| Crystal | Space group | Case | Functional | Result |
|---|---|---|---|---|
| Sr₃As₂O₈ | R3̄m | - | r2SCAN | mean electronic relative permittivity 3.154; long-wavelength refractive index (mean over directions) 1.776; birefringence (extraordinary less ordinary index) 0.017 |
| L12 VPd₃ | - | - | r2SCAN | reflectance (450 nm) 56 %; reflectance (550 nm) 59 %; reflectance (633 nm) 61 %; reflectance (650 nm) 61 % |
| InGaSTe | Pm | neutral Ga_In (next to 1 In and 3 S), 32-atom supercell | GAM | calculated widest gap near the Fermi level 1.055 eV; calculated gap between filled and empty levels 1.055 eV |
| V₅Al₄(110) surface | I4/mmm | 12.2 Å slab | PBEsol | calculated band gap 0.00 eV |
| BaRu6O12 | P4/n | - | r2SCAN | calculated band gap 0.00 eV |
| MgHg₄Te₅ | P3m1 | - | r²SCAN+rVV10 | formation energy -0.32 eV/atom |
| BaMg3Sn3 | P21/m | - | r2SCAN | volume 29.8 Å³/atom |
| RbCo2Cl6 | C2/c | - | r²SCAN+U+rVV10 | calculated band gap 0.23 eV |
| K₄BaNp₃O₁₂ | Im3̄m | - | r2SCAN | energy above hull 41 meV/atom; cohesive energy 5.48 eV/atom; density 5.91 g/cm³; formation energy with spin-orbit coupling -2.885 eV/atom |
| Zn4Se3S | R3m | (11-23) surface | r2SCAN | surface energy 0.59 J/m2 |
| Ac₂O₃ | P3̄m1 | electrons | HSE06 + spin-orbit coupling | highest power factor over relaxation time (300 K) 17 ×10¹⁰ W/(m K² s); highest power factor over relaxation time (600 K) 43 ×10¹⁰ W/(m K² s); highest power factor over relaxation time (900 K) 68 ×10¹⁰ W/(m K² s) |
| TiSn₂O₄ | P4₂/mbc | neutral V_O, Wyckoff position 8g (0.34, 0.84, 0.25), O-rich limit | r2SCAN | unrelaxed formation energy 4.83 eV; change of net moment 0.0 μB |